Within r2SCAN+U shifted to the HSE06 gap, V4O7F5 (P1) is found to have a computed absorption onset relative to the band gap of 0.00 eV, a lowest photon energy with direct absorption coefficient α_dir ≥ 10 μm⁻¹ of 2.74 eV, a direct absorption coefficient at 589 nm of 0.00 per μm and a theoretical maximum power conversion efficiency of a 0.5 μm thick solar cell from direct absorption of 8.7 %.
CeAl4 (I4/mmm) was studied in r2SCAN, where its E_form equals -0.34 eV/atom. In the lab, CeAl4 (phase not stated) shows a formation enthalpy of -175.73 kJ/mol (298 K).
Sb3O(PO4)3 (P21/m) was studied in r2SCAN, where its computed band gap equals 1.73 eV.
Within HSE06 + SOC, electron transport in Ba2TaN3 (C2/c) is found to have a thermopower S with 1e+18 carriers/cm³ at room temperature of -516 μV K⁻¹, a thermopower S with 1e+19 carriers/cm³ at room temperature of -319 μV K⁻¹, a thermopower S with 1e+20 carriers/cm³ at room temperature of -138 μV K⁻¹ and a thermopower S with 1e+21 carriers/cm³ at room temperature of -40 μV K⁻¹.
Within r2SCAN, Y2RuZn2 (C2/m) is found to have a Bader partial charge averaged over Y sites of 1.54 e, a Bader partial charge averaged over Ru sites of -1.62 e and a Bader partial charge averaged over Zn sites of -0.73 e.
Within r2SCAN, YScGe2O7 (C2) (remark: signs depend on the cell's orientation) is found to have a piezoelectric matrix element e14 (stress-charge form) of 0.21 C/m², a piezoelectric matrix element e16 (stress-charge form) of 0.24 C/m², a piezoelectric matrix element e21 (stress-charge form) of -0.11 C/m², a piezoelectric matrix element e22 (stress-charge form) of -0.44 C/m², a piezoelectric matrix element e23 (stress-charge form) of -0.50 C/m² and a piezoelectric matrix element e25 (stress-charge form) of 0.13 C/m².
Within r2SCAN+rVV10, C16H18Cu4I4N6 (P-1) is found to have a per-atom electron population of the occupied Cu(3d) states of 9.8, an occupied Cu 3d band centre relative to the VBM of -1.23 eV, a per-atom electron population of the occupied C(2p) states of 2.6, an occupied C 2p band centre relative to the VBM of -6.44 eV, a per-atom electron population of the occupied N(2p) states of 3.3 and an occupied N 2p band centre relative to the VBM of -5.82 eV.
Within r2SCAN, LaPd4S2 (P42/mnm) is found to have a modulus of the sulfur nuclear quadrupole coupling e²Qq/h of 15.3 MHz and a maximum sulfur nuclear quadrupole resonance (NQR) frequency of 7.65 MHz.
Within r2SCAN, GdCd2(11-20) surface (P6/mmm) (7.4 Å film) is found to have a magnetization M of 2.83 μB/atom.
RbRuBrCl6 (P1) was studied in HSE06, where its computed band gap equals 1.72 eV.
Within r2SCAN, CsRbCl2F8 (I-4) is found to have an E(VB) − E(VB−1) of 0.42 eV.
NbSb3O8 (Pc) was studied in r2SCAN, where its root mean square displacement (RMSD) of Nb along the crystallographic a axis at 298 K equals 0.063 angstrom, its rms displacement of Nb along the b axis at 298 K equals 0.058 angstrom, its Nb c-axis RMS displacement at 298 K equals 0.068 angstrom, its root mean square displacement (RMSD) of Sb along the crystallographic a axis at 298 K equals 0.071 angstrom, its rms displacement of Sb along the b axis at 298 K equals 0.076 angstrom and its Sb c-axis RMS displacement at 298 K equals 0.078 angstrom.